formula  symmetry  theory  result
Ti₂ZrAg₂S₆  P3̄1m, #162  hybrid DFT (HSE06)  maximum absolute site-projected moment within Ti spheres 0.77 μ_B
LaSn4  Imma  DFT (r2SCAN)  lightness in the CIE L*a*b* color space 87; a* coordinate in CIELAB color space 1; CIELAB yellow-blue coordinate b* 2; chroma in the CIE L*a*b* colour space 3
Al₃AgCo₂  P4/mmm, #123  DFT (r2SCAN)  magnetic moment 0.00 μ_B/atom
Sc₆C₃Se₂  C2/m, #12  DFT (r2SCAN)  logarithmic volume derivative of the magnetic moment 1.69; B 101 GPa